Hg3Cd8ZnS12 (P1) by HSEsol -> energy of formation -0.6 eV per atom
Ba₃O₅Sn (P4̄3m) by GGA-PBEsol -> energy of formation -2.4 eV per atom
Bi₂O₈ScY (P2) by GGA-PBEsol -> energy of formation -2.0 eV per atom
TiPtSi (F-43m) by r²SCAN -> energy of formation -1.1 eV per atom
Br₆EuNaRb₂ (Fm3̄m) by r2SCAN+rVV10 -> energy of formation -1.9 eV per atom
FeN₂Sr (P2₁/c) by r²SCAN -> energy of formation -0.6 eV per atom
Sc2Sn5 (Pmmn) by r²SCAN -> energy of formation -0.4 eV per atom
BSeCl (C2/m) by r2SCAN+rVV10 -> energy of formation -0.6 eV per atom
(C₆H₄O₂)(C₆I₂F₄) (P1̄) by r2SCAN+rVV10 -> energy of formation -0.3 eV per atom
SSn (Pnma) by HSE06+D3 -> energy of formation -0.5 eV per atom [experiment: formation enthalpy = -102 kJ/mol, or -0.529 eV/atom]
BaMg₁₁Se₂₄Zn₁₂ (Pm) by HSEsol -> energy of formation -1.1 eV per atom
Li2CuBiS4 (I-42m) by HSE06 -> energy of formation -0.6 eV per atom